Calculations on magnesium silver boride (MgAgB) [P-3m1] (spin-orbit: if heavy) with r2SCAN with the coupling to phonons yield a r2SCAN electronic specific heat coefficient γ, including any spin-orbit correction of 2.11 mJ/(mol K²).
Calculations on CoBe4 [I4/m] (spin-orbit: if heavy) with r2SCAN with the coupling to phonons yield a r2SCAN electronic specific heat coefficient γ, including any spin-orbit correction of 3.89 mJ/(mol K²).
With r2SCAN with the coupling to phonons, we obtain for neodymium ruthenium boride (NdRu3B2) [P6/mmm] a r2SCAN electronic specific heat coefficient γ, including any spin-orbit correction of 13.44 mJ/(mol K²).
With Eliashberg theory (on r2SCAN's linear response, with PBEsol's spin-orbit correction), we obtain for Heusler MgNi2Sb a r2SCAN electronic specific heat coefficient γ, including any spin-orbit correction of 5.96 mJ/(mol K²), a r2SCAN superconducting critical temperature from the anisotropic Eliashberg equations with any spin–orbit coupling (SOC) correction applied of 2.0 K, a total EPC strength of 0.58, a superconducting critical temperature Tc from the isotropic Eliashberg equations of 1.4 K, a relative spread of the superconducting gap over the Fermi surface (r2SCAN, with any SOC correction) of 106 % and a r2SCAN London penetration depth λL in the clean limit, including any SOC correction of 44 nm.
With r2SCAN with the coupling to phonons, we obtain for scandium nickel arsenide (Sc3Ni4As4) [Immm] a r2SCAN electronic specific heat coefficient γ, including any spin-orbit correction of 11.03 mJ/(mol K²).
With r2SCAN with the coupling to phonons, we obtain for MgNbCoB6 [Pmma] (spin-orbit: if heavy) a r2SCAN electronic specific heat coefficient γ, including any spin-orbit correction of 7.94 mJ/(mol K²).
Calculations on the Sc-Mg-Tl compound ScMgTl [P6_3/mmc] with Eliashberg theory (on r2SCAN's linear response, with PBEsol's spin-orbit correction) yield a r2SCAN electronic specific heat coefficient γ, including any spin-orbit correction of 1.33 mJ/(mol K²), a r2SCAN superconducting critical temperature from the anisotropic Eliashberg equations with any spin–orbit coupling (SOC) correction applied of 0.0 K, a total EPC strength of 0.10, a superconducting critical temperature Tc from the isotropic Eliashberg equations of 0.0 K, a λ × mean-squared phonon energy from r2SCAN (SOC correction included, if any) of 39 meV² and a logarithmic average phonon frequency ω_log in r2SCAN, including any spin-orbit correction of 15.4 meV.
With r2SCAN with the coupling to phonons, we obtain for yttrium scandium aluminum nitride (Y2ScAlN) [P4/mmm] (spin-orbit: if heavy) a r2SCAN electronic specific heat coefficient γ, including any spin-orbit correction of 7.39 mJ/(mol K²).
With r2SCAN with the coupling to phonons, we obtain for Na2Mg5In3 [I4/mmm] a r2SCAN electronic specific heat coefficient γ, including any spin-orbit correction of 8.59 mJ/(mol K²).
Calculations on Zr3SiO [Cmcm] with r2SCAN with the coupling to phonons yield a r2SCAN electronic specific heat coefficient γ, including any spin-orbit correction of 4.78 mJ/(mol K²).
Calculations on the Ba-Pd-Bi compound BaPd4Bi2 [I4/mcm] with Eliashberg theory (on r2SCAN's linear response, with PBEsol's spin-orbit correction) yield a r2SCAN electronic specific heat coefficient γ, including any spin-orbit correction of 18.17 mJ/(mol K²), a r2SCAN superconducting critical temperature from the anisotropic Eliashberg equations with any spin–orbit coupling (SOC) correction applied of 2.7 K, a total EPC strength of 0.88, a superconducting critical temperature Tc from the isotropic Eliashberg equations of 2.6 K, a relative spread of the superconducting gap over the Fermi surface (r2SCAN, with any SOC correction) of 25 % and a r2SCAN London penetration depth λL in the clean limit, including any SOC correction of 77 nm.
With Eliashberg theory (on r2SCAN's linear response, with PBEsol's spin-orbit correction), we obtain for lanthanum hafnium oxide (La3HfO) [Pm-3m] a r2SCAN electronic specific heat coefficient γ, including any spin-orbit correction of 18.50 mJ/(mol K²), a r2SCAN superconducting critical temperature from the anisotropic Eliashberg equations with any spin–orbit coupling (SOC) correction applied of 2.6 K, a total EPC strength of 0.65, a superconducting critical temperature Tc from the isotropic Eliashberg equations of 2.2 K, a relative spread of the superconducting gap over the Fermi surface (r2SCAN, with any SOC correction) of 57 % and a London magnetic penetration depth of the defect-free crystal of 65 nm.
With r2SCAN with the coupling to phonons, we obtain for LiBe6 [R-3] (spin-orbit: if heavy) a r2SCAN electronic specific heat coefficient γ, including any spin-orbit correction of 3.54 mJ/(mol K²).
Calculations on rhombohedral Ni3C with r2SCAN with the coupling to phonons yield a r2SCAN electronic specific heat coefficient γ, including any spin-orbit correction of 8.73 mJ/(mol K²).
With Eliashberg theory (on r2SCAN's linear response, with PBEsol's spin-orbit correction), we obtain for Sr10Sb4O3 [I4/mmm] a r2SCAN electronic specific heat coefficient γ, including any spin-orbit correction of 18.28 mJ/(mol K²), a r2SCAN superconducting critical temperature from the anisotropic Eliashberg equations with any spin–orbit coupling (SOC) correction applied of 0.0 K, an EPC constant λ (r2SCAN, SOC-corrected where applicable) of 0.31, an isotropic Eliashberg Tc (r2SCAN, SOC-corrected where applicable) of 0.0 K, a product λ⟨ω²⟩ of EPC constant and mean square phonon frequency of 73.4 meV² and a logarithmic average phonon frequency ω_log in r2SCAN, including any spin-orbit correction of 10.6 meV.
With Eliashberg theory (on r2SCAN's linear response, with PBEsol's spin-orbit correction), we obtain for hexagonal Ta2N [P-31m] a r2SCAN electronic specific heat coefficient γ, including any spin-orbit correction of 3.03 mJ/(mol K²), a r2SCAN superconducting critical temperature from the anisotropic Eliashberg equations with any spin–orbit coupling (SOC) correction applied of 0.5 K, a total EPC strength of 0.42, a superconducting critical temperature Tc from the isotropic Eliashberg equations of 0.5 K, a r2SCAN London penetration depth λL in the clean limit, including any SOC correction of 61 nm and an intrinsic coherence length ξ0 of 1055 nm.